First-principles data

At the r2SCAN with HSE06 band edges level, largely disordered AuLu on a-Al2O3, interfacial oxygen 2 nm⁻² (remark: a learned potential made the glass; doubtful) shows a hole barrier of 5.014 eV.
At the r2SCAN with HSE06 band edges level, crystalline HfYN2 on a-ZrO2, interfacial oxygen 7 nm⁻² (remark: a learned potential made the glass; doubtful) shows a hole barrier of 2.338 eV.
According to r2SCAN with HSE06 band edges, InMg on a-ZrO2 (remark: a learned potential made the glass; doubtful) has a hole barrier of 4.37 eV.
At the r2SCAN with hybrid band edges level, a-Si0.9Al0.1O1.95/4H-SiC (remark: a learned potential made the glass) shows a hole barrier of 3.361 eV.